First-principles data

Cu2Al3GaO8 (R-3m) / r2SCAN (remark: doubtful: the cell's symmetry or starting geometry may have kept it from a lower structure) / unit cell volume (hexagonal axes): 403.6 Å³ / number of formula units Z: 3 / volume per atom: 9.610 Å³
SrHgTe2 (R-3m) / PBE / unit cell volume (hexagonal axes, 12 atoms): 408.2 Å³
CsKLaBiSe4 (P2/m) / WC / unit cell volume: 262.3 Å³ / number of atoms in the cell: 8
(SF3)(BF4) (R3) / HSE06+D3 / unit cell volume (hexagonal axes): 497.1 Å³ / number of atoms in the cell: 27
ordered Hg0.75Zn0.25Te (Pm) / r2SCAN / unit cell volume: 269.4 Å³ / number of atoms in the cell: 8
Li3V2OF7 (Cm) / r²SCAN+U / unit cell volume (26 atoms): 286.3 Å³
HfTi2N4 (Pnma) / r2SCAN / unit cell volume (Z = 4): 286.2 Å³
BaYPd4 (F-43m) / r²SCAN-L / unit cell volume: 489.1 Å³ / number of atoms in the cell: 24
TeSe2 (P41212) / PET-MAD-S 1.6 (machine-learned potential) / unit cell volume: 372.9 Å³ / number of formula units Z: 4
BeCd3SeTe3 (Cm) / PBEsol / unit cell volume: 468.2 Å³ / number of atoms in the cell: 16
SnC (Fm-3m) / PET-OMAD-S (machine-learned potential) / unit cell volume (Z = 4): 106.6 Å³ / volume per atom: 13.33 Å³
SrPtAl (Pnma) / r2SCAN / unit cell volume (Z = 4): 272.4 Å³
Ba3In2S5Cl2 (Imm2) / r²SCAN+rVV10 / unit cell volume: 718.6 Å³ / number of formula units Z: 2 / volume per atom: 29.94 Å³
blue vitriol (CuSO4·5H2O) / PBE / unit cell volume: 387.7 Å³ / number of atoms in the cell: 42
RbHgF3 (Pm-3m) / AM05 / unit cell volume (5 atoms): 95.55 Å³
ordered Sn0.5Ge0.5C (Cmmm) / PBEsol / unit cell volume (16 atoms): 232.4 Å³ / volume per atom: 14.52 Å³
TiZr3S4Se4 (P3m1) / rev-vdW-DF2 / unit cell volume: 274.5 Å³ / number of formula units Z: 1
BC8 Si / r2SCAN / unit cell volume (16 atoms): 293.2 Å³
DyCdIn (P-62m) / r2SCAN / unit cell volume: 221.9 Å³ / number of formula units Z: 3 / volume per atom: 24.66 Å³
Ta2Nb4C3 (P-3m1) / r²SCAN+SOC / unit cell volume: 126.1 Å³ / number of atoms in the cell: 9
WB6O12 (R-3) / r2SCAN / unit cell volume (hexagonal axes, 57 atoms): 755.2 Å³
CoSi2 (I4/mcm) / SevenNet-l3i5 (machine-learned potential) / unit cell volume: 145.9 Å³ / number of atoms in the cell: 12 / volume per atom: 12.16 Å³
YRuGa (P-6m2) / r2SCAN / unit cell volume (Z = 1): 58.48 Å³
Mg5TeO6(TeO3)2 (P1) / r²SCAN+rVV10 / unit cell volume (20 atoms): 258.8 Å³